Compound & Space group & Theory & Energy above hull [meV/atom] & Cohesive energy [eV/atom] & States at Fermi level [per eV per atom] & Unenhanced Sommerfeld coefficient [mJ/(mol K²)] & Density [g/cm³] \\
\hline
trigonal Fe$_{12}$N$_5$ & P$\bar{3}$1m, #162 & DFT-r2SCAN & 94 & 4.71 & 0.60 & 24.0 & 7.07 \\